Simulation summary

| formula | space group | theory | remark | result |
|---|---|---|---|---|
| Ba2BiS3 | Immm, no. 71 | r2SCAN+rVV10 | - | CIE L* 60; CIELAB a* -6; CIELAB b* 9; CIE 1976 a,b chroma 11 |
| LaAu3Al7 | R-3c, no. 167 | r2SCAN meta-GGA | metallic, and in good metals electrons carry most of the heat | K/μ 1.53; longitudinal wave speed cL 5.18 km s⁻¹; shear-wave speed cs 3.06 km s⁻¹; average elastic wave velocity vm 3.39 km s⁻¹; Debye temperature (ΘD) 382 K; κph,min 0.90 W/(m·K) |
| Sr2Mg3In4Al | P-4m2, no. 115 | r2SCAN meta-GGA | - | C_abs/V of a small sphere in water (400–700 nm) 13 μm²/μm³; C_abs/V of a small sphere in water (700–1350 nm) 5.8 μm²/μm³ |
| Cu3SbS4 | P-43m | r2SCAN meta-GGA | - | K0 77 GPa |